Simulation summary

InZrTe2 (space group R3m) was studied in r2SCAN+rVV10, where its wavelength at the reflectance minimum equals 520 nm and its minimum reflectance of the dip equals 32 %.

B2 HfPt (space group Pm-3m) was studied in r²SCAN, where its wavelength at the reflectance minimum equals 420 nm and its minimum reflectance of the dip equals 12 %.